DFT results

Within r2SCAN meta-GGA, rhombohedral Pd2Se3 (space group R-3c, no. 167) is found to have a volume of the conventional unit cell (hexagonal axes) of 612.9 Å³, a number of atoms in the cell of 30 and a volume per atom of 20.43 Å³. Within CHGNet 0.3.0 (machine-learned potential), monoclinic ordered Sc0.25Al0.75N (space group Pm, no. 6) is found to have a volume of the conventional unit cell (8 atoms) of 92.32 Å³.